DFT results

r²SCAN+rVV10 run on BaAg4Te3 in Cmcm, No. 63 finished: total spin moment = 0.00 μB/formula unit
r²SCAN run on K2Na(O2)4 in P-1 finished: net moment = 5.00 μB/formula unit
r²SCAN run on KLa2MnS5 in I4/mcm, No. 140 finished: magnetic moment per formula unit = 4.00 μB
HSE06 run on chalcopyrite CaGeN2 finished: magnetic moment = 0.00 μB per formula unit
r²SCAN run on monoclinic LaTaO4 in P21/c finished: magnetic moment = 0.00 μB per formula unit
r²SCAN run on MgAl2SiN4 in Pc, No. 7 finished: total spin moment = 0.00 μB per formula unit
r²SCAN+rVV10 run on TaNb2Se5 in P1, No. 1 (remark: the magnetic order is undecided) finished: net moment = 0.05 μB/formula unit
r²SCAN run on rhombohedral BiFeO3 in R3c, No. 161 finished: net moment per formula unit = 0.00 μB
r²SCAN run on Zr8Tl5C6 in P2/m, No. 10 finished: net moment = 0.00 μB/formula unit
r²SCAN run on TiWB in Cmcm, No. 63 finished: total spin moment = 0.00 μB per formula unit
GGA-PBEsol run on Ta11TcGe24 in C222, No. 21 finished: total magnetic moment = 0.00 μB/formula unit
r²SCAN+rVV10 run on RbKAsCl6 in P312, No. 149 finished: total magnetic moment = 0.00 μB/formula unit
HSE06 run on Cu2MgSiSe2S2 in Pmn21, No. 31 finished: magnetic moment = 0.00 μB/formula unit
r²SCAN run on Mn3PbN in Pm-3m, No. 221 finished: net moment = 3.77 μB/formula unit
r²SCAN+SOC run on MnZnGe in P4/nmm, No. 129 (remark: not the ground state) finished: magnetic moment = 3.24 μB per formula unit
revPBE run on B2 TiCo in Pm-3m, No. 221 finished: total magnetic moment = 0.89 μB/formula unit
LAK run on MnFeNi2 in Pmmm, No. 47 finished: total spin moment per formula unit = 0.00 μB
r²SCAN run on MgFe3Al2Si2N8 in P-4, No. 81 (remark: the magnetic order is undecided) finished: total spin moment = 4.0 μB/formula unit
r²SCAN run on NpH2 in Fm-3m (remark: not the ground state) finished: total magnetic moment = 3.75 μB/formula unit
PBE+U run on TlPVO4 in C2/c, No. 15 finished: magnetic moment per formula unit = 0.00 μB
TASK run on LiUFe4As4 in Cmmm, No. 65 (remark: doubtful; another spin order may be lower) finished: total spin moment = 6.73 μB per formula unit
TASK run on Ti2Cu3Al in Cmmm, No. 65 (remark: another spin order may be lower) finished: magnetic moment per formula unit = 2.05 μB
r²SCAN+U run on KCoVO4 in Cc, No. 9 finished: net magnetisation per formula unit = 0.00 μB
r²SCAN+rVV10 run on Sr3Cr2O6 in I4/mmm, No. 139 (remark: other calculations of this phase find no net moment) finished: total spin moment per formula unit = 6.00 μB
r²SCAN+U run on Lu2VMoO7 in Imma, No. 74 (remark: the magnetic order is undecided) finished: magnetic moment = 3.00 μB/formula unit
GGA-PBEsol run on Hf2AlN MAX phase finished: magnetic moment per formula unit = 0.00 μB
GGA-PBE run on Th2SbN2 in I4/mmm, No. 139 finished: net moment = 0.00 μB/formula unit
PBE+U run on Sr6Y2Fe4O15 in C2 finished: total magnetic moment per formula unit = 0.00 μB
r²SCAN+rVV10 run on Tl2TiS3 in C2/c, No. 15 finished: total spin moment per formula unit = 0.00 μB
r²SCAN run on ThRh in Cmcm finished: net magnetisation per formula unit = 0.00 μB
r²SCAN run on K4U3O10 in I4/mmm, No. 139 finished: magnetic moment = 0.00 μB/formula unit
r²SCAN run on Hf2SiN4 in P21/c finished: total spin moment per formula unit = 0.00 μB